Computed values

Calculations on TiPdSn (space group P63/mmc) with DFT-HSE06 yield a N(E) within ~0.2 eV of EF of 0.660 states/eV per atom.